{"formula": "glassy W51Y20Al12P17 (at.%)", "xc": "DFT (r2SCAN)", "remark": "a learned potential made the glass; the alloy has partly unmixed", "Kubo-Greenwood dc resistivity at T = 300 K [uOhm cm]": 236}
{"formula": "amorphous W48Zr38Al14", "xc": "DFT (r2SCAN)", "remark": "a learned potential made the glass", "Kubo-Greenwood dc resistivity at T = 300 K [uOhm cm]": 161}
{"formula": "amorphous Cu58Mo42", "xc": "DFT (r2SCAN)", "remark": "a learned potential made the glass; the alloy has partly unmixed; some cells are partly ordered", "Kubo-Greenwood dc resistivity at T = 300 K [uOhm cm]": 122}